Computed values

Q: What does PBEsol give for TiSi2C3 (P3m1) (at 10 GPa)?
A: The lowest optical phonon at the zone centre (negative if imaginary) is 118.2 cm⁻¹, the mean lattice thermal conductivity at 300 K is 125.7 W/(m K), the lattice thermal conductivity across the c axis at 300 K is 162.2 W/(m K) and the mean lattice thermal conductivity at 300 K with a single isotope of each element is 143.2 W/(m K).

Q: What does HSE06 give for a neutral missing Cu atom (V_Cu) (4-fold site) in tetragonal La2PdCu3Al4 (P-4m2, no. 115) (40-atom cell, μi = μi(pure element)) (remark: doubtful: it includes the strain energy of another functional's geometry)?
A: The defect formation energy is 0.60 eV.